Simulation summary

We ran r2SCAN meta-GGA on Ir6Zn5Si (space group Immm, no. 71) and found that its magnetization M is 0.0 Bohr magnetons per atom. When N_In in ordered In0.25Ga0.75N (space group P3m1, no. 156) (atomic chemical potentials pinned by the products of host decomposition) is calculated with r2SCAN with HSE06 band edges, the E_form (EF at midgap) is 3.99 eV. We ran r2SCANh on PrAlO3 (space group R-3c, no. 167) and found that its single-crystal elastic constant C33 is 442 GPa, its single-crystal elastic constant C44 is 132 GPa and its single-crystal elastic constant C66 is 118 GPa. We ran r2SCAN meta-GGA on BaSr2LaPd (space group P4/mmm) and found that its rigidity modulus is 11.9 GPa, its modulus of elasticity is 30.4 GPa, its Poisson ratio is 0.28, its density is 4.15 g/cm^3, its incompressibility K is 22.7 GPa and its universal elastic anisotropy (AU) is 0.59. We ran r2SCAN meta-GGA on BaIrAl2 (space group Cmcm) and found that its plasma frequency ωp is 3.6 eV, its ⟨v_F²⟩^(1/2) is 0.56 ×10⁶ m/s, its logarithmic moment ωln of the Eliashberg function is 14 meV, its α²F(ω)/ω-weighted RMS phonon energy is 20 meV, its λ⟨ω²⟩ is 150 meV² and its energy below which phonons contribute 50% of the EPC constant λ is 12 meV. When N on S's site in SrLaAgSe2S (space group Cmcm) (in the growth that favours it most) is calculated with r2SCAN+rVV10 with HSE06 band edges (remark: further charges may be stable), the E_form (EF at midgap) is 3.57 eV. When Zn vacancy in LiNbO3-type ZnTiO3 (space group R3c) (in the growth that favours it most) is calculated with r2SCAN with HSE06 band edges, the E_form (EF at midgap) is 0.85 eV. We ran r2SCAN + SOC on CaP2N4 (space group Cc, no. 9) and found that its spin splitting of the valence band is 0.00 meV and its conduction-band spin splitting Δc is 0.00 meV. When SrGeF (space group R-3m) is calculated with r2SCAN meta-GGA, the specific heat cv at 298 K is 0.391 kJ/(kg K). We ran MACE-MPA-0 (machine-learned potential) on ordered Ga0.5Al0.5As0.25Sb0.75 (space group R3m, no. 160) and found that its minimum optical phonon frequency ω_min at the Γ point (imaginary modes negative) is 40.73 cm-1. We ran r2SCAN+rVV10 on C12H10O2 (space group P21/c) and found that its closest C–H contact distance is 1.07 Å, its shortest C–C distance is 1.21 Å and its closest C–O contact distance is 1.35 Å. We ran GGA-PBEsol on chalcopyrite CuBSe2 (space group I-42d) (-3% uniaxial strain along [110]) and found that its minimum optical phonon frequency ω_min at the Γ point (imaginary modes negative) is 75.42 cm-1, its average electronic part of the relative permittivity is 10.05 and its directionally averaged long-wavelength refractive index is 3.170. We ran HSE06 hybrid DFT on TiPtGa (space group P63/mmc, no. 194) and found that its calculated band gap is 0.0 eV. When 3R-WS2 (space group R3m, no. 160) (sheared by +6.75% between the [11-20] and [0001] axes) is calculated with HSE06+D3, the minimum optical phonon frequency ω_min at the Γ point (imaginary modes negative) is 308.3 cm-1. When MnRh2In (space group P4/mmm, no. 123) (+1% isotropic strain within the (001) plane) is calculated with WC, the magnetization M is 1.1 Bohr magnetons per atom. When Y4Ru3Rh (space group Pmmm, no. 47) is calculated with r2SCAN meta-GGA, the bulk modulus B is 119 GPa. We ran GGA-PBEsol on ordered BaAuAgSn0.5Ge1.5 (space group C2, no. 5) (remark: doubtful: the cell and its end members may not have kept one structure) and found that its mixing enthalpy with respect to I-4m2 BaAuAgGe2 and I-4m2 BaAuAgSn2 is -4.969 meV atom⁻¹. We ran HSE06 hybrid DFT on the Al 2p3/2 core level of YAP (YAlO3) and found that its BE relative to the VBM is 70.72 eV. We ran r2SCAN meta-GGA on a neutral Ag vacancy in Ag2MgSnS4 (space group I-4) (site 2a at 0 0 0, Ag-rich) and found that its formation energy without structural relaxation is 1.46 eV. We ran r2SCAN+rVV10 on NdH2I (space group R-3m, no. 166) and found that its average atomic basin volume of neodymium from Bader analysis is 18.5 Å3, its average atomic basin volume of hydrogen from Bader analysis is 8.9 Å3 and its average atomic basin volume of iodine from Bader analysis is 41.5 Å3. When HfAuSi (space group Cmcm) is calculated with r2SCAN meta-GGA, the Hf 5d partial density of states at the Fermi level per eV per Hf atom is 0.66, the Au 5d partial density of states at the Fermi level per eV per Au atom is 0.083 and the Si 3p partial density of states at the Fermi level per eV per Si atom is 0.14. We ran r2SCAN+rVV10 on InSi2Sb (space group I-42d, no. 122) and found that its magnetization M is 0.0 Bohr magnetons per atom. When MgBeTe2 (space group I-42d, no. 122) is calculated with r2SCAN meta-GGA, the density is 4.32 g/cm^3, the signed distance to the hull of all other phases (positive above) is 39 meV atom⁻¹ and the cohesive energy is 3.24 eV/atom. When ScBeP (space group P63/mmc, no. 194) is calculated with r2SCAN meta-GGA, the density is 3.43 g/cm^3, the signed distance to the hull of all other phases (positive above) is 115 meV atom⁻¹, the cohesive energy is 4.75 eV/atom and the total DOS at the Fermi energy is 0.20 per eV per atom.